Calculated properties

At the r²SCAN+rVV10 level, amorphous In0.42Sn0.27Ge0.18Si0.13O1.79 (remark: a learned potential made the glass; this method failed its lab check; its conductivities tend to be low) shows an Allen–Feldman thermal conductivity κ_AF at room temperature of 0.694 W/m-K and a thermal diffusivity α at room temperature of 0.291 mm²/s.

At the r²SCAN+rVV10 level, amorphous Si29Sn29In26Zn16 oxide (remark: a learned potential made the glass; this method failed its lab check; its conductivities tend to be low) shows an Allen–Feldman thermal conductivity κ_AF at room temperature of 0.678 W/m-K and a thermal diffusivity α at room temperature of 0.291 mm²/s.

According to r²SCAN+rVV10, amorphous Hf0.4Ta0.23Te0.37O2.115 (remark: a learned potential made the glass; this method failed its lab check; its conductivities tend to be low) has an Allen–Feldman thermal conductivity κ_AF at room temperature of 0.610 W/m-K and a thermal diffusivity α at room temperature of 0.274 mm²/s.